First-principles data

formula & case & functional & ionization energy [eV] \\
\hline
K$_{2}$NaNbSe$_{4}$ & film, in (100) orientation,, film thickness ~12 Å, plane indexed on the ordered lattice, S replacing the outermost Se atoms & GGA-PBEsol & 5.5 \\